First-principles data

Q: What does HSE give for C1 In3 N3 Si1 (Pm)?
A: The unit cell volume is 110.6 Å³, the number of formula units Z is 1 and the volume per atom is 13.82 Å³.

Task: estimate the r2SCAN+U+rVV10 result for bonattite (CuSO4·3H2O).
Answer: unit cell volume (60 atoms) 515.4 Å³

Task: estimate the PBE+D3(BJ) result for In3 S1 Se2 (Cm).
Answer: unit cell volume 679.1 Å³ and number of atoms in the cell 24

Q: What does GGA-PBEsol give for As2 Ga2 P1 Sb1 (Imm2)?
A: The unit cell volume is 309.3 Å³ and the number of atoms in the cell is 12.

Q: What does r²SCAN give for Cu2 Ga1 In1 S4 (I-4)?
A: The unit cell volume is 318.1 Å³ and the number of formula units Z is 2.

Q: What does PW91 give for fluorite HfH2 (Fm-3m)?
A: The unit cell volume is 105.6 Å³ and the number of atoms in the cell is 12.

Task: estimate the DFT-LDA result for BeAg2GeTe3S (P1).
Answer: unit cell volume 196.3 Å³ and number of atoms in the cell 8

Task: estimate the r²SCAN result for Na2YScS4 (P2/m).
Answer: unit cell volume 171.2 Å³ and number of formula units Z 1

Q: What does r2SCAN+rVV10 give for Cl6 Cs2 Cu1 Hg1 (I4/mmm)?
A: The unit cell volume is 557.6 Å³ and the number of atoms in the cell is 20.

Task: estimate the PBE+D3(BJ) result for Mo1 S4 Sn1 (P-6m2).
Answer: unit cell volume 116.6 Å³ and number of formula units Z 1

Task: estimate the rev-vdW-DF2 result for 1T-TiTe2 (P-3m1).
Answer: unit cell volume 79.43 Å³ and number of formula units Z 1

Q: What does r2SCAN+U give for Mn3 Ni1 O8 (R-3m)?
A: The unit cell volume (hexagonal axes, Z = 3) is 385.6 Å³ and the volume per atom is 10.71 Å³.

Task: estimate the SevenNet-l3i5 (machine-learned potential) result for BaSr2Ag3O6 (C2/m).
Answer: unit cell volume 389.8 Å³, number of atoms in the cell 24 and volume per atom 16.24 Å³

Q: What does MS2 give for Au?
A: The unit cell volume is 67.51 Å³ and the number of atoms in the cell is 4.

Q: What does r²SCAN give for Ge1 N8 Si3 Sn2 (Cc)?
A: The unit cell volume is 709.1 Å³, the number of formula units Z is 4 and the volume per atom is 12.66 Å³.

Task: estimate the HSE result for Ag3 Ba4 Li1 Pd4 Zn4 (R3m).
Answer: unit cell volume (hexagonal axes, 48 atoms) 1218 Å³